DFT results

| Crystal | Space group | measured | Theory | Remark | Result |
|---|---|---|---|---|---|
| monoclinic Y4MnS7 | Cm, No. 8 | Y4MnS7 (monoclinic, Y5S7 type, C2/m): density 4 g/cm³ (X-ray density) | DFT-r2SCAN | - | energy above hull 34 meV/atom; cohesive energy 5.53 eV/atom; density 3.99 g/cm³ |
| orthorhombic Cs3Sn2Br3Cl4 | Immm, No. 71 | - | r2SCAN+rVV10 | - | energy above hull 30 meV/atom; cohesive energy 3.23 eV/atom; density 3.71 g/cm³; formation energy with spin-orbit coupling -1.643 eV/atom |
| CuPdScO4 | Imma | - | DFT-r2SCAN | - | energy above hull 123 meV/atom; cohesive energy 5.03 eV/atom; density 5.76 g/cm³ |
| orthorhombic Gd4Mo4O11 | Pbam, No. 55 | - | r2SCAN+U | - | energy above hull 112 meV/atom; density 7.65 g/cm³ |
| monoclinic neodymium orthoarsenate (NdAsO4) | P21/c, No. 14 | - | DFT-r2SCAN | 4f levels left out | energy above hull 9 meV/atom; density 5.89 g/cm³ |
| trigonal MgHgNpI6 | P312, No. 149 | - | r2SCAN+rVV10 | - | energy above hull 143 meV/atom; cohesive energy 2.75 eV/atom; density 5.10 g/cm³; formation energy with spin-orbit coupling -0.927 eV/atom |
| triclinic Bi2MnInO6 | P1, No. 1 | - | r2SCAN+U | - | energy above hull 49 meV/atom; density 8.32 g/cm³; formation energy with spin-orbit coupling -1.541 eV/atom |
| rhombohedral NaY2BiO6 | R3, No. 146 | - | DFT-r2SCAN | - | energy above hull 62 meV/atom; cohesive energy 5.41 eV/atom; density 5.83 g/cm³; formation energy with spin-orbit coupling -2.498 eV/atom |
| monoclinic SrCuScSe3 | P21/m, No. 11 | - | DFT-r2SCAN | - | energy above hull 6 meV/atom; cohesive energy 4.57 eV/atom; density 5.09 g/cm³ |
| Sr3Cr2O8 | P1 | - | r2SCAN+U | - | energy above hull 0.0 meV/atom; density 4.56 g/cm³ |
| Fr2TiAs2 | Ibam | - | r2SCAN+rVV10 | - | energy above hull 0.0 meV/atom; density 5.61 g/cm³; formation energy with spin-orbit coupling -0.787 eV/atom |
| monoclinic RbAgRuBr6 | C2, No. 5 | - | r2SCAN+rVV10 | - | energy above hull 81 meV/atom; cohesive energy 2.87 eV/atom; density 4.27 g/cm³ |
| trigonal InPuSnBr6 | P-31c, No. 163 | - | r2SCAN+rVV10 | - | energy above hull 53 meV/atom; cohesive energy 3.33 eV/atom; density 4.79 g/cm³; formation energy with spin-orbit coupling -1.239 eV/atom |
| tetragonal Rb4Mn3F10 | I4/mmm, No. 139 | - | r2SCAN+U | - | energy above hull 0.0 meV/atom; density 4.17 g/cm³ |
| monoclinic Fe2InCl8 | Cm, No. 8 | - | r2SCAN+U+rVV10 | - | energy above hull 109 meV/atom; density 2.93 g/cm³ |
| triclinic AcCuIrO5 | P-1, No. 2 | - | r2SCAN+U | - | energy above hull 11 meV/atom; density 9.24 g/cm³; formation energy with spin-orbit coupling -1.851 eV/atom |
| monoclinic USn2F8 | C2/m, No. 12 | - | r2SCAN+rVV10 | - | energy above hull 23 meV/atom; cohesive energy 4.96 eV/atom; density 6.61 g/cm³; formation energy with spin-orbit coupling -3.131 eV/atom |
| tetragonal Rb4U3PuO12 | I4/mmm, No. 139 | - | r2SCAN+U | - | energy above hull 35 meV/atom; density 7.59 g/cm³ |
| scottyite (BaCu2Si2O7) | - | - | r2SCAN+U | - | energy above hull 0.0 meV/atom; density 4.59 g/cm³ |
| monoclinic CoPdCl4 | C2/c, No. 15 | - | r2SCAN+U+rVV10 | - | energy above hull 49 meV/atom; density 3.81 g/cm³ |
| TlPuVCl6 | P-31c | - | r2SCAN+U | - | energy above hull 38 meV/atom; density 4.21 g/cm³ |
| orthorhombic nickelous carbonate (NiCO3) | Pna21, No. 33 | NiCO3 (calcite type, R-3c): density 4.3886 g/cm³ (299 K, X-ray) | r2SCAN+U | - | energy above hull 125 meV/atom; density 3.94 g/cm³ |
| monoclinic K3PdIn2O6 | C2/m, No. 12 | - | DFT-r2SCAN | - | energy above hull 50 meV/atom; cohesive energy 3.88 eV/atom; density 5.37 g/cm³ |
| triclinic CuZn11Mo12O48 | P1, No. 1 | - | DFT-r2SCAN | - | energy above hull 2 meV/atom; cohesive energy 5.06 eV/atom; density 4.34 g/cm³ |
| cubic CaMo2O4 | Fd-3m, No. 227 | - | r2SCAN+U | - | energy above hull 34 meV/atom; density 5.15 g/cm³ |
| orthorhombic Na2Ce2Cl7 | Imm2, No. 44 | - | r2SCAN+U | - | energy above hull 66 meV/atom; density 3.48 g/cm³ |
| Rb3K2TlBr6 | C2/m | - | r2SCAN+rVV10 | - | energy above hull 10 meV/atom; cohesive energy 3.10 eV/atom; density 3.74 g/cm³; formation energy with spin-orbit coupling -1.785 eV/atom |
| orthorhombic CeGdS3 | Pnma, No. 62 | - | DFT-r2SCAN | - | energy above hull 0.0 meV/atom; cohesive energy 5.77 eV/atom; density 5.61 g/cm³ |
| rhombohedral NiPt(BO3)2 | R-3, No. 148 | - | r2SCAN+U | - | energy above hull 0.0 meV/atom; density 6.79 g/cm³; formation energy with spin-orbit coupling -1.831 eV/atom |
| monoclinic Hg2PdPuO6 | C2/m, No. 12 | - | DFT-r2SCAN | - | energy above hull 103 meV/atom; cohesive energy 3.82 eV/atom; density 10.17 g/cm³ |
| rhombohedral HfHSeI | R3m, No. 160 | - | r2SCAN+rVV10 | - | energy above hull 0.0 meV/atom; cohesive energy 4.37 eV/atom; density 7.80 g/cm³; formation energy with spin-orbit coupling -1.062 eV/atom |
| trigonal Cs2CeScSe4 | P-3m1, No. 164 | - | r2SCAN+rVV10 | - | energy above hull 31 meV/atom; cohesive energy 4.53 eV/atom; density 5.02 g/cm³ |